Simulation summary

CaFe$_{2}$F$_{6}$ (C2/m) by r2SCAN+U => volume of the conventional unit cell 242.3 Å³, number of formula units Z 2, volume per atom 13.46 Å³